Compound  Space group  System  Functional  Remark  Maximum zone-center phonon frequency (no LO-TO splitting) [cm⁻¹]
NaLuRuH6  F-43m, no. 216  +4.5% shear strain between [110] and [001]  r²SCAN  without LO-TO splitting  1918
Sr4HfO6  R-3c, no. 167  -  r²SCAN  without LO-TO splitting  627
ScHf4Ti  Amm2, no. 38  +1.2% biaxial strain in the (100) plane  PBEsol  without LO-TO splitting  221
CrNbO4  P-421m, no. 113  -  PBEsol+U  without LO-TO splitting  817
ordered CaTe0.5Se0.25S0.25  P2/m, no. 10  -  r2SCAN+rVV10  without LO-TO splitting  252
ordered Al0.25In0.25Ga0.5As0.75Sb0.25  Amm2, no. 38  +1.5% biaxial strain in the (001) plane  PET-MAD-S 1.6 (machine-learned potential)  without LO-TO splitting  315
Cs2CoF6  Fm-3m  -  r2SCAN+U  without LO-TO splitting  626
chalcopyrite MgSnAs2  I-42d, no. 122  -  r2SCAN+rVV10  without LO-TO splitting  294